Crystal, Space group, Case, Method, Remark, Result
Pd3Ge, I4/mcm, (101) surface, the study of adsorption in HSE06 (starting from r2SCAN's structures), -, adsorption energy of H by HSE06 -0.56 eV; adsorption energy of S by HSE06 -0.639 eV; adsorption energy of H less that of S by HSE06 0.08 eV
xenotime-type holmium(III) arsenate, -, (100) surface, the study of adsorption in HSE06 (starting from r2SCAN's structures), -, adsorption energy of H by HSE06 0.75 eV
Cu2LaNa2Te4, No. 12, (001) surface, the study of adsorption in HSE06 (starting from r2SCAN+rVV10's structures), -, adsorption energy of H by HSE06 0.33 eV
calcium monoaluminate (CaAl2O4), No. 11, "(010) surface, slab: large", the study of adsorption in HSE06 (starting from r2SCAN's structures), at this coverage, adsorption energy of H by HSE06 1.71 eV